DFT results

NaBaSbSe3 [P21/c] by r2SCANh => cell volume V (24 atoms) 739.7 Å³
Hf2S8SnZr [C2/m, #12] by r2SCAN+rVV10 => cell volume V 554.2 Å³, number of atoms in the cell 24
CdPb2SeTe2 [Imm2, #44] by PET-OMat-S (machine-learned potential) => cell volume V (Z = 2) 375.5 Å³
Si5C3SnGe [Cm] by OFR2 => cell volume V 282.8 Å³, number of formula units Z 2
N2TiW [Pmm2, #25] by DFT-r2SCAN => cell volume V 39.53 Å³, number of atoms in the cell 4, volume per atom 9.882 Å³
Ge2NiYZn [I-4m2, #119] by DFT-HSE06 => cell volume V 168.2 Å³, number of formula units Z 2
NbS4Te [C2/m, #12] by r2SCAN+D3(BJ) => cell volume V (Z = 2) 267.4 Å³, volume per atom 22.28 Å³
C2MoSc [P63/mmc, #194] by DFT-r2SCAN => cell volume V (8 atoms) 88.64 Å³
AsGa4P2Sb [P-4m2, #115] by GFN1-xTB (tight binding) => cell volume V 194.6 Å³, number of formula units Z 1
chalcopyrite CuInS2 [I-42d, #122] by MACE-MPA-0 (machine-learned potential) => cell volume V 350.9 Å³, number of formula units Z 4
CuScSe2 [C2/m] by DFT-r2SCAN => cell volume V 332.2 Å³, number of atoms in the cell 16
cooperite (PtS) by AM05 => cell volume V (Z = 2) 73.48 Å³
zinc-blende AlP by DFT-r2SCAN => cell volume V (Z = 4) 163.9 Å³, volume per atom 20.48 Å³
C2CoN2S2 [C2/m, #12] by r2SCAN+rVV10 => cell volume V 225.7 Å³, number of atoms in the cell 14, volume per atom 16.12 Å³
Al5As9Be2Si2 [C222, #21] by DFT-HSE06 => cell volume V (Z = 4) 1520 Å³, volume per atom 21.11 Å³
GaPt4Y [P-6m2, #187] by DFT-r2SCAN => cell volume V 107.9 Å³, number of atoms in the cell 6
Cu2GaTi [P4/mmm, #123] by TM => cell volume V (Z = 1) 53.73 Å³
NiSbSc2 [Amm2, #38] by DFT (LDA) => cell volume V 151.6 Å³, number of formula units Z 2
ZnO [F-43m] by DFT-HSE06 => cell volume V (Z = 4) 95.45 Å³
Rb2LuScS4 [P-3m1] by optB86b-vdW => cell volume V (8 atoms) 198.0 Å³
Be16NiTa2 [R3m, #160] by DFT-r2SCAN => cell volume V (hexagonal axes) 504.4 Å³, number of atoms in the cell 57
BaLiSeF [P4/nmm] by SevenNet-0 (machine-learned potential) => cell volume V (Z = 2) 176.9 Å³, volume per atom 22.12 Å³
Pb16RhTi15O48 [I4mm] by DFT-r2SCAN => cell volume V 2078 Å³, number of atoms in the cell 160, volume per atom 12.99 Å³
Ca6IrSr2 [Fm-3m, #225] by DFT-r2SCAN => cell volume V 1496 Å³, number of formula units Z 4